Formula, Symmetry, Functional, Average of the 6 shortest interatomic distances from the Mo site [Å]
CuP2MoSe6, C2, r²SCAN+rVV10, 2.636